Computed values

- Cd2 Rb5 Tl11 (space group Amm2): r2SCAN energy above hull 0.0 meV/atom, cohesive energy 1.76 eV/atom, states at Fermi level 0.25 per eV per atom, unenhanced Sommerfeld coefficient 10.4 mJ/(mol K²), density 7.28 g/cm³, formation energy with spin-orbit coupling -0.186 eV/atom